First-principles data

Formula  Symmetry  Functional  Unit cell volume (16 atoms) [Å³]
Li2PbGeTeS2Se  Cm  HSE06  379.5